Computed values

Formula, Space group, Theory, Mean Bader basin volume (Ag) [Å³], Mean Bader basin volume (Au) [Å³], Mean Bader basin volume (O) [Å³]
AgAu2O4, I41/a, DFT-r2SCAN, 15.7, 15.2, 11.2